Calculated properties

crystal; symmetry; system; functional; result; expt.
La4Ni3Sb8; P-4m2; -; r2SCAN+rVV10; "plasma frequency ω_p 3.36 eV; RMS Fermi velocity 4.19 ×10⁵ m/s; ρλ 20.6 ×10⁻¹⁶ Ω m²; plasma frequency along the direction where it is lowest 0.84 eV; maximum plasma frequency 4.07 eV; ρλ along the most favorable axis 14.1 ×10⁻¹⁶ Ω m²"; -
LaTlSeTe; R3m; -; RPA@r2SCAN; enthalpy of formation -1.4 eV atom⁻¹; -
C15H13Br2CoN5S; P-1; -; r2SCAN+rVV10; "⟨q_Bader⟩(Co) 1.09 e; ⟨q_Bader⟩(C) 0.15 e; ⟨q_Bader⟩(N) -0.64 e; ⟨q_Bader⟩(H) 0.10 e; ⟨q_Bader⟩(S) -0.12 e; ⟨q_Bader⟩(Br) -0.63 e"; -
β-GaN; -; -; hybrid DFT (HSE06); calculated bandgap 3.0 eV; band gap 3.3 eV (zincblende, 0 K)
GaRh2Mg; P4/mmm; -; DFT (r2SCAN); "⟨q_Bader⟩(Mg) 1.59 e; ⟨q_Bader⟩(Rh) -1.10 e; ⟨q_Bader⟩(Ga) 0.61 e"; -
FeBa2F6; Cmce; -; r2SCAN+U; "C11 99.7 GPa; C12 48.3 GPa; C13 48.3 GPa; C22 76.8 GPa; C23 46.4 GPa; C33 77.0 GPa"; -
hexagonal Gd2O3; P-3m1; (10-10) plane strained biaxially by +1%; optB86b-vdW+U+SOC; "max. atomic spin moment m_s 6.801 Bohr magnetons; magnitude of the largest atomic orbital magnetic moment 0.008 Bohr magnetons"; -
Au2IrMg3La3; P-62m; -; DFT (r2SCAN); "bare Drude plasma energy 3.64 eV; smallest principal Drude plasma energy ħω_p 3.16 eV; lowest plasmon frequency 11.45 eV; −ε_1/ε_2 at 633 nm 0.58; fraction of incident sunlight absorbed by an opaque specimen 39 %; visible light transmittance of a 10 nm film 36 %"; -
NbTi3AlCa5Si5O25; P-1; -; DFT (r2SCAN); energy spacing of the two uppermost valence bands 0.01 eV; -
W; P6/mmm; -; GAM; wavenumber of the lowest-lying optical phonon at the Brillouin zone centre (negative if imaginary) -237.7 1/cm; -
AlCa3As3; Pnma; -; HSE06 with spin-orbit coupling where it matters, averaged at 300 K, over all directions; average hole effective mass (HSE06) 0.60 m₀; -
PdBa(001) slab; Cmcm; PdBa-terminated, with PdBa beneath; DFT (r2SCAN); mean in-plane tensile surface stress 0.6 N/m; -